Simulation summary

| Compound | Space group | Functional | Result |
|---|---|---|---|
| Ag1 As1 Pt1 | F4̄3m, cubic | PBEsol | unit cell volume (Z = 4) 225.7 Å³; volume per atom 18.81 Å³ |
| CdI2-type MgI2 | P-3m1 | optB88-vdW | unit cell volume (3 atoms) 105.6 Å³; volume per atom 35.19 Å³ |
| Cu1 O12 P3 Ti1 Zn1 | R3c, rhombohedral | r2SCAN | unit cell volume (hexagonal axes) 1278 Å³; number of formula units Z 6 |
| alpha-Mg₂C₃ | - | PET-MAD-S 1.6 (machine-learned potential) | unit cell volume 126.2 Å³; number of formula units Z 2 |